Computed values

formula & space group & method & net magnetic moment [μB per formula unit] \\
\hline
C$_{24}$H$_{32}$CuN$_4$O$_6$ & P-1, triclinic & r2SCAN+rVV10 & 1.00 \\